orthorhombic AgI<sub>2</sub>K in Pnma was studied in r2SCAN+rVV10, where its magnetic moment per atom equals 0.00 μ_B/atom.
Within r2SCAN+rVV10, monoclinic Ba<sub>3</sub>Hg<sub>3</sub>O<sub>8</sub>Si<sub>2</sub> in C2/m is found to have a magnetic moment per atom of 0.00 μ_B/atom.